Within r2SCAN+rVV10, Ge₄₂Sb₇Te₃₀Se₂₁ glass (remark: a learned potential made the glass) is found to have a density of 5.341 g/cm³, a Young's modulus of 28.609 GPa, a mean coordination of 2.923, a mean bond length of 2.651 Å and a formation energy of -0.017 eV/atom.

Within r2SCAN+rVV10, (La₂O₃)₀.₄₃(Ga₂O₃)₀.₃₇(Nb₂O₅)₀.₂ glass (remark: a learned potential made the glass) is found to have a density of 5.57 g/cm³.

(HfO₂)₀.₅₅(ZrO₂)₀.₄₅ glass was studied in r2SCAN+rVV10 (remark: a learned potential made the glass), where its density equals 7.589 g/cm³, its Young's modulus equals 145.791 GPa, its mean coordination of the cations equals 6.435, its mean bond length equals 2.113 Å and its formation energy equals -3.699 eV/atom.

BaGe₂Sb₂ (space group #105) was studied in DFT-r2SCAN, where its density equals 5.51 g/cm³, its energy above competing phases equals 87 meV/atom, its cohesive energy equals 3.43 eV/atom and its states at Fermi level equals 0.09 per eV per atom.

Sc₂PtGe (space group #11) was studied in DFT-r2SCAN, where its density equals 7.78 g/cm³, its energy above competing phases equals -25 meV/atom, its cohesive energy equals 5.55 eV/atom and its states at Fermi level equals 0.12 per eV per atom.

Within DFT-r2SCAN, Mn₆AlSi (space group #123) is found to have a density of 6.30 g/cm³, an energy above competing phases of 1 meV/atom, a cohesive energy of 3.69 eV/atom and a states at Fermi level of 0.55 per eV per atom.

Within DFT-r2SCAN, ordered LuI₀.₅Br₂.₅ (space group #43) is found to have a density of 5.03 g/cm³, an energy above competing phases of 3 meV/atom and a cohesive energy of 4.07 eV/atom.

HfOs₂ (space group #141) was studied in r2SCAN+rVV10, where its density equals 19.44 g/cm³, its energy above competing phases equals 352 meV/atom, its cohesive energy equals 8.12 eV/atom and its states at Fermi level equals 0.95 per eV per atom.

As₂₅Te₂₇Se₂₉S₁₉ glass was studied in r2SCAN+rVV10 (remark: a learned potential made the glass), where its density equals 4.532 g/cm³, its Young's modulus equals 16.873 GPa, its mean coordination equals 2.327, its mean bond length equals 2.482 Å and its formation energy equals 0.022 eV/atom.

Within DFT-r2SCAN, MnCoNiAu6 (space group Cm) is found to have a density of 15.69 g/cm³, a mean distance to the nearest neighbour of 2.702 Å, a lattice constant a of 8.833 Å, a lattice constant b of 4.036 Å, a lattice constant c of 8.453 Å and a β of the conventional cell of 107.9 °.

Within DFT-r2SCAN, La₂Pt₃CuGe₄ (space group #115) is found to have a density of 10.5 g/cm³.

amorphous As24Sb21Ge9Se46 was studied in r2SCAN+rVV10 (remark: a learned potential made the glass), where its density equals 4.86 g/cm³.

Within DFT-r2SCAN, La₂Pd₄AuSb₃ (space group #115) is found to have a density of 9.40 g/cm³.

HfTa3Ir4Sn4 (space group P-43m) was studied in DFT-r2SCAN, where its density equals 13.51 g/cm³, its energy above competing phases equals 10 meV/atom, its cohesive energy equals 6.63 eV/atom and its states at Fermi level equals 0.80 per eV per atom.

(SiO₂)₀.₉₁₃(Al₂O₃)₀.₀₈₇ glass was studied in r2SCAN+rVV10 (remark: a learned potential made the glass), where its density equals 2.31 g/cm³.

KLiTlP (space group #160) was studied in DFT-PBEsol, where its density equals 4.492 g/cm³, its mean distance to the nearest neighbour equals 2.799 Å, its lattice constant a equals 4.241 Å, its lattice constant c equals 20.04 Å and its mean distance from the P site to its 3 nearest neighbours equals 2.449 Å.

Within DFT-r2SCAN, KCu₂VS₄ (space group #40) is found to have a density of 3.24 g/cm³, an energy above competing phases of -4 meV/atom and a cohesive energy of 4.11 eV/atom.

Within DFT-HSE06, KTlPdCl₃Br (space group #6) is found to have a density of 3.914 g/cm³, a mean distance to the nearest neighbour of 2.619 Å, a lattice constant a of 7.226 Å, a lattice constant b of 4.275 Å, a lattice constant c of 7.370 Å and a β of the conventional cell of 92.41 °.

Within r2SCAN+U, La₄Cu₄O₉ (space group #25) is found to have a density of 5.45 g/cm³.

Within r2SCAN+D3(BJ), Sn₂SiS₂Se₄ (space group #156) is found to have a density of 5.061 g/cm³, a mean distance to the nearest neighbour of 2.577 Å, a lattice constant a of 3.651 Å, a lattice constant c of 18.35 Å and a mean distance from the Si site to its 6 nearest neighbours of 2.477 Å.

Ge₄₁Sb₇Se₂₈S₂₄ glass was studied in r2SCAN+rVV10 (remark: a learned potential made the glass), where its density equals 4.279 g/cm³, its Young's modulus equals 27.304 GPa, its mean coordination equals 2.923, its mean bond length equals 2.442 Å and its formation energy equals -0.153 eV/atom.

ThTe₂Br₂ (space group #12) was studied in r2SCAN+rVV10, where its density equals 6.09 g/cm³, its energy above competing phases equals 14 meV/atom and its cohesive energy equals 4.30 eV/atom.

Within DFT-r2SCAN, ZrPdNiGe (space group #216) is found to have a density of 8.916 g/cm³, a mean distance to the nearest neighbour of 2.710 Å, a lattice constant a of 6.258 Å and a mean distance from the Ge site to its 8 nearest neighbours of 2.710 Å.

Zr₃₆B (space group #164) (no spin) was studied in DFT-r2SCAN, where its density equals 6.38 g/cm³, its cohesive energy equals 5.71 eV/atom and its states at Fermi level equals 0.741 per eV per atom.